DFT results

Sc2ZrNbN4 (P4/mmm, No. 123)
functional: r2SCAN meta-GGA
unit cell volume (Z = 1): 90.24 Å³
volume per atom: 11.28 Å³

Hf7AlN2 (Fm-3m, No. 225)
functional: BEEF-vdW
unit cell volume (Z = 4): 712.4 Å³

NaSnP (P63mc, No. 186)
functional: vdW-DF3-opt2
unit-cell volume: 152.2 Å³
number of atoms in the cell: 6

Pb3SeTe2 (P-3m1)
functional: PET-MAD-S 1.6 (machine-learned potential)
volume of the conventional unit cell (12 atoms): 398.9 Å³
volume per atom: 33.24 Å³

CuAu-ordered InGaSb2
functional: r2SCAN meta-GGA
volume of the unit cell: 128.1 Å³
number of formula units Z: 1
volume per atom: 32.02 Å³

Sr2TiMnO6 (Fm-3m, No. 225)
functional: DFT (PBEsol)
remark: not the ground state
unit cell volume: 449.3 Å³
number of formula units Z: 4

MoPd5 (P-62m, No. 189)
functional: EAM (force field)
unit cell volume (6 atoms): 92.12 Å³

PrVO4 (I41/amd)
functional: r2SCAN meta-GGA
volume of the unit cell (Z = 4): 356.4 Å³

BaPdLiGa (R3m, No. 160)
functional: optPBE-vdW
conventional cell volume (hexagonal axes, Z = 3): 300.8 Å³

Cd4Ge3SiAs8 (P-4, No. 81)
functional: r2SCAN+rVV10
unit cell volume (16 atoms): 393.6 Å³

B2 TiRu (Pm-3m, No. 221)
functional: DFT (PBEsol)
unit-cell volume (2 atoms): 28.28 Å³

HfGeS3 (Pnma, No. 62)
functional: r2SCAN+rVV10
unit-cell volume: 459.6 Å³
number of atoms in the cell: 20
volume per atom: 22.98 Å³

RuPtRh2Ni2 (C2/m)
functional: SevenNet-0 (machine-learned potential)
volume of the conventional unit cell: 159.8 Å³
number of formula units Z: 2

dicalcium nitride (Ca2N) (R-3m, No. 166)
functional: r2SCAN meta-GGA
unit cell volume (hexagonal axes): 215.7 Å³
number of formula units Z: 3

MgPtAgIn (F-43m, No. 216)
functional: r2SCAN meta-GGA
cell volume V: 280.2 Å³
number of atoms in the cell: 16
volume per atom: 17.51 Å³

WTi3Si2Ge2 (Pmm2, No. 25)
functional: DFT (PBEsol)
unit-cell volume: 120.3 Å³
number of formula units Z: 1

Ag4Cu (C2/c, No. 15)
functional: DFT (PBEsol)
unit-cell volume: 313.5 Å³
number of atoms in the cell: 20
volume per atom: 15.67 Å³

Ba3HgHf4O12 (I4/mmm, No. 139)
functional: HSE06 hybrid DFT
cell volume V (40 atoms): 565.6 Å³

Ba2Ca(PO4)2 (C2/m, No. 12)
functional: r2SCAN meta-GGA
unit cell volume: 445.4 Å³
number of atoms in the cell: 26

PdCoO2 delafossite
functional: DFT (PBE)
cell volume (hexagonal axes): 126.5 Å³
number of formula units Z: 3

Sr2SiF8 (C2/m)
functional: SCAN+rVV10
unit cell volume (22 atoms): 305.0 Å³

Pd5Ag7 (C2/m)
functional: SevenNet-0 (machine-learned potential)
unit cell volume: 405.4 Å³
number of formula units Z: 2

ScGaH4F2 (I4/mmm, No. 139)
functional: r2SCAN meta-GGA
cell volume: 211.2 Å³
number of atoms in the cell: 16
volume per atom: 13.20 Å³

Y2ScInN4 (Pmmm)
functional: MACE-MPA-0 (machine-learned potential)
unit cell volume: 109.0 Å³
number of formula units Z: 1